Calculated properties

r2SCAN meta-GGA run on BeB2C2 [Pmc21] finished: mass per unit volume = 2.29 g cm⁻³, cohesive energy of the solid = 6.42 eV/atom
r2SCAN meta-GGA run on tetragonal RhMnNa₂P₂ [P4/nmm, No. 129] finished: mass per unit volume = 4.06 g cm⁻³, decomposition energy (negative if stable) = 13 meV/atom, cohesive energy of the solid = 3.63 eV/atom, Fermi-level density of states = 0.51 per eV per atom
r2SCAN+U run on tetragonal MnK₂Cl₅ [P4/mmm, No. 123] finished: mass per unit volume = 2.22 g cm⁻³, decomposition energy (negative if stable) = 19 meV/atom
r2SCAN meta-GGA run on rhombohedral NiZnF₆ [R-3, No. 148] finished: mass per unit volume = 4.47 g cm⁻³, decomposition energy (negative if stable) = -99 meV/atom, cohesive energy of the solid = 3.48 eV/atom